Simulation summary

[the RPA on the volume (on r²SCAN's orbitals)] TcLiO₄ (F4̄3m, no. 216): equilibrium volume V_0 within the random phase approximation (RPA) = 24.92 Å^3/atom